{"compound": "Bi3TiNbO9", "space_group": "I4mm", "method": "DFT (r2SCAN)", "principal component of the electric field gradient at the titanium site [×10²¹ V/m²]": -2.00, "η_Q(Ti)": 0.00, "magnitude of the Ti quadrupole coupling constant [MHz]": 11.9, "maximum titanium nuclear quadrupole resonance (NQR) frequency [MHz]": 2.55, "principal component of the electric field gradient at the niobium site [×10²¹ V/m²]": 5.17, "η_Q(Nb)": 0.00}
{"compound": "BaLaIr4Ge4", "space_group": "P4/mmm", "method": "DFT (r2SCAN)", "principal component of the electric field gradient at the barium site [×10²¹ V/m²]": -10.5, "η_Q(Ba)": 0.00, "magnitude of the Ba quadrupole coupling constant [MHz]": 60.2, "maximum barium nuclear quadrupole resonance (NQR) frequency [MHz]": 30.1, "principal component of the electric field gradient at the lanthanum site [×10²¹ V/m²]": -10.3, "η_Q(La)": 0.00}
{"compound": "Ca6ZnAl", "space_group": "I4/mmm", "method": "DFT (r2SCAN)", "principal component of the electric field gradient at the zinc site [×10²¹ V/m²]": -1.02, "η_Q(Zn)": 0.00, "magnitude of the Zn quadrupole coupling constant [MHz]": 3.00, "maximum zinc nuclear quadrupole resonance (NQR) frequency [MHz]": 0.900, "principal component of the electric field gradient at the aluminum site [×10²¹ V/m²]": 0.32, "η_Q(Al)": 0.00}
{"compound": "NaTlUBr6", "space_group": "P-31c", "method": "r2SCAN+U", "principal component of the electric field gradient at the sodium site [×10²¹ V/m²]": 0.07, "η_Q(Na)": 0.00, "magnitude of the Na quadrupole coupling constant [MHz]": 0.176, "maximum sodium nuclear quadrupole resonance (NQR) frequency [MHz]": 0.088, "principal component of the electric field gradient at the thallium site [×10²¹ V/m²]": -0.34, "η_Q(Tl)": 0.00}
{"compound": "NdCoSi2", "space_group": "Cmcm", "method": "DFT (r2SCAN)", "principal component of the electric field gradient at the cobalt site [×10²¹ V/m²]": 0.65, "η_Q(Co)": 0.82, "magnitude of the Co quadrupole coupling constant [MHz]": 6.57, "maximum cobalt nuclear quadrupole resonance (NQR) frequency [MHz]": 1.31}
{"compound": "CsHgN", "space_group": "C2/m", "method": "r2SCAN+rVV10", "principal component of the electric field gradient at the cesium site [×10²¹ V/m²]": -5.66, "η_Q(Cs)": 0.17, "magnitude of the Cs quadrupole coupling constant [MHz]": 0.470, "maximum cesium nuclear quadrupole resonance (NQR) frequency [MHz]": 0.100, "principal component of the electric field gradient at the nitrogen site [×10²¹ V/m²]": -6.69, "η_Q(N)": 1}
{"compound": "MgPd6Sb2", "space_group": "P-62m", "method": "DFT (r2SCAN)", "principal component of the electric field gradient at the magnesium site [×10²¹ V/m²]": 0.57, "η_Q(Mg)": 0.00, "magnitude of the Mg quadrupole coupling constant [MHz]": 2.74, "maximum magnesium nuclear quadrupole resonance (NQR) frequency [MHz]": 0.823, "principal component of the electric field gradient at the antimony site [×10²¹ V/m²]": 17.7, "η_Q(Sb)": 0.00}
{"compound": "Li6CdPb", "space_group": "R-3m", "method": "DFT (r2SCAN)", "principal component of the electric field gradient at the cadmium site [×10²¹ V/m²]": 3.11, "η_Q(Cd)": 0.00, "principal component of the electric field gradient at the lead site [×10²¹ V/m²]": 11.3, "η_Q(Pb)": 0.00}